First-principles data

| Compound | Symmetry | System | Theory | Remark | Result |
|---|---|---|---|---|---|
| Ir1 Ti1 | Pm-3m | - | r2SCAN | - | ε2 at 3 eV excluding the intraband (Drude) term 23; ε2 at 5 eV excluding the intraband (Drude) term 15 |
| ordered Hg0.6Zn0.4Te | F222 | As on the Te site (As_Te) (site 2 of 3), sublattice concentration 1/15 | HSE06 | doubtful: it includes the strain energy of another functional's geometry | substitutional energy 1.33 eV |
| WC-type ruthenium monoboride | - | - | r2SCAN+DMFT at 600 K with a fixed double counting, paramagnetic | - | band gap of the paramagnetic state from DMFT 0.0 eV; correlation-induced mass enhancement calculated with DMFT 1.11; Sommerfeld coefficient γ per formula unit from DMFT 1.3 mJ/(mol K²); largest equal-time local moment ⟨m_z²⟩^(1/2) from dynamical mean-field theory (DMFT) 1.49 Bohr magnetons; maximum persistent local magnetic moment along one axis in the paramagnetic state (DMFT) 0.00 Bohr magnetons |
| Fe1 Mg3 O4 | P21/m | - | r2SCAN+U | - | EFG tensor eigenvalue Vzz for Fe 14.4 ×10²¹ V/m²; iron electric field gradient (EFG) asymmetry parameter 0.05 |
| Cu1 In2 | C2/c | - | r2SCAN | - | width of the hyperbolic region 0.00 eV; mean imaginary part of the interband dielectric function from 800 to 2500 nm 31 |
| Al1 S1 Y2 | Cmcm | - | PBEsol with the coupling to phonons | - | linear specific heat coefficient 6.15 mJ/(mol K²) |
| Cl6 Na3 Sc1 | P1 | - | r2SCAN+rVV10 | - | mass density 2.22 g/cm3; energy above the convex hull of competing phases 29 meV atom⁻¹; E_coh 3.82 eV/atom |
| Si21.9Y11.5Sc5O47.4N14.2 glass | - | - | r2SCAN | a learned potential made the glass | calculated Eg including tail states 3.564 eV |
| tetragonal AgLaOS(001) on top of cubic Li3Sb(100) | - | - | r2SCAN+rVV10 | - | work of separation 1.71 J m-2; shortest nearest-neighbor distance across the interface 2.25 Å; interface dipole potential 2.27 eV |
| Bi2 Mn2 Pd1 | P3m1 | - | r2SCAN+rVV10 | - | calculated band gap 0.00 eV |
| HfSSe | - | sheet, two layers, turned 180°, Se over S | r2SCAN+D3(BJ) | doubtful | E_vac − E_VBM 6.01 eV |
| NiCu2Al3 | P4/mmm | - | r2SCAN | - | N_3d(EF) of Ni in states/(eV·Ni atom) 0.24; N_3d(EF) of Cu in states/(eV·Cu atom) 0.047; N_3p(EF) of Al in states/(eV·Al atom) 0.18 |
| Al1 Ba1 F1 O4 Sr2 | I4/mcm | Mg on the Al site (Mg_Al) | r2SCAN with HSE06 band edges | further charges may be stable | (0/-1) defect level above the top of the valence band 1.34 eV; (0/-1) defect level below the bottom of the conduction band 4.77 eV |
| CsNpO4 | P4/mmm | - | r2SCAN | - | calculated minimum direct band gap with spin-orbit coupling 0.79 eV |
| Ba1 Ge1 Ir1 | P4/nmm | - | HSE06 | - | formation energy -0.71 eV/atom |
| Bi1 Fr2 I6 Na1 | Fm-3m | - | HSE06 | - | calculated min. direct gap 3.28 eV; calculated band gap in the presence of spin-orbit coupling 2.32 eV; calculated minimum direct band gap with spin-orbit coupling 2.32 eV |